When crystalline IrMo/Al2O3, with 2 interfacial O atoms per nm² is calculated with r2SCAN with HSE06 band edges (remark: a learned potential made the glass; doubtful), the hole barrier is 3.509 eV. When BaZr/HfO2 is calculated with r2SCAN with HSE06 band edges (remark: a learned potential made the glass; doubtful), the hole barrier is 4.585 eV.